Simulation summary

revPBE predicts that SnCuNi2 [F-43m] has a conventional cell volume of 220.2 Å³ and a number of formula units Z of 4.

DFT-r2SCAN predicts that perovskite GaSmO3 has a volume of the unit cell of 227.0 Å³ and a number of atoms in the cell of 20.

r2SCAN+rVV10 gives Cu4AgTi [F-43m] a conventional cell volume (24 atoms) of 313.5 Å³ and a volume per atom of 13.06 Å³.

r2SCAN+rVV10 gives GeV2Se5 [P2_1/m] a volume of the conventional unit cell (16 atoms) of 357.3 Å³.

DFT-PBE predicts that wurtzite zinc selenide [P6_3mc] has a cell volume V of 94.49 Å³ and a number of atoms in the cell of 4.

DFT-r2SCAN predicts that Ga5P4Sb [R3m] has a cell volume (hexagonal axes) of 654.5 Å³, a number of formula units Z of 3 and a volume per atom of 21.82 Å³.

DFT-PBEsol gives GaAl6ScAs8 [P3m1] a unit cell volume of 375.7 Å³, a number of formula units Z of 1 and a volume per atom of 23.48 Å³.

HSE06+D3(BJ) gives cadmium thioaluminate [R-3m] a cell volume V (hexagonal axes) of 433.5 Å³ and a number of atoms in the cell of 21.